Compound & Symmetry & Case & Method & Remark & Result \\
\hline
BaSr3Zn2 & P4mm & - & PBEsol & - & volume 36.5 A^3/atom \\
ZrSi2 (001) on top of BaTe2 (100) & - & - & r2SCAN+rVV10 & this method failed a lab check: work of separation & work of separation per unit area 1.12 J m⁻² \\
rhombohedral CoW3(PO4)6 & R3 & - & r2SCAN+U & - & magnetic moment per atom 0.03 μ_B/atom \\
Sr6Zn5Al & Cmmm & - & r2SCAN & - & volume-normalized absorption cross section of a small nanosphere in water (400–700 nm) 35 μm²/μm³; volume-normalized absorption cross section of a small nanosphere in water (700–1350 nm) 7.5 μm²/μm³ \\
rhombohedral Sr2Zn15Ga2 & R-3m & - & r2SCAN & - & elastic shear modulus 53.0 GPa; E-modulus 128 GPa; Poisson's coefficient ν 0.21; volumetric mass density 6.80 g cm⁻³; bulk modulus (K) 73.2 GPa; universal anisotropic index 0.05 \\
tetragonal CrMo2O6 & P42/mnm & - & HSE06 & - & computed minimum direct band gap 1.16 eV; volumetric mass density 5.98 g cm⁻³ \\
Zr3Co2In3 & P-62m & - & MACE-MPA-0 (machine-learned potential) & without LO-TO splitting & highest-frequency Γ mode without LO–TO splitting 182 1/cm \\
orthorhombic Ti8Ir7Al15 & Imm2 & - & r2SCAN & - & C11 314 GPa; C12 92.4 GPa; C13 122 GPa; C22 318 GPa; C23 112 GPa; C33 290 GPa \\
tetragonal Fe5B3 & I4/mcm & - & r2SCAN & - & 298 K rms displacement ⟨u_c²⟩^(1/2) of iron atoms 0.058 Å; √⟨u_⊥c²⟩ of Fe at 298 K 0.056 Å; 298 K rms displacement ⟨u_c²⟩^(1/2) of boron atoms 0.072 Å; √⟨u_⊥c²⟩ of B at 298 K 0.066 Å \\
monoclinic Sr2Zn2Si & C2/m & - & r2SCAN & - & occupation n_3d per Zn atom 10; EF-referenced center of mass of the occupied Zn 3d partial DOS -7.36 eV; occupation n_3p per Si atom 4.3; EF-referenced center of mass of the occupied Si 3p partial DOS -2.01 eV \\
TiNi3Al2 & P4/mmm & - & r2SCAN & - & interband contribution to ε2 at 0.5 eV 54; interband contribution to ε2 at 0.75 eV 43; interband contribution to ε2 at 1 eV 23; interband contribution to ε2 at 1.25 eV 13; interband contribution to ε2 at 1.5 eV 10; interband contribution to ε2 at 2 eV 9.5 \\
monoclinic Na2BaSi2O6 & P21 & - & r2SCAN & - & me* 0.47 m_0 \\
rhombohedral PtS2 & R-3m & S vacancy (V_{S}), growth conditions most conducive to defect formation & r2SCAN+rVV10 with HSE06 band edges & further charges may be stable & defect formation energy at mid-gap 1.92 eV \\
rhombohedral As4S3 & R-3m & - & HSE12 & - & computed band gap 0.47 eV \\
monoclinic Yb2Cu(BO3)2 & C2/m & - & r2SCAN & - & μ_Yb 0.43 μ_B; μ_Cu 0.11 μ_B \\
trigonal BaAlSnH & P3m1 & - & TASK & - & hole effective mass (harmonic mean over directions) 0.222 m_0 \\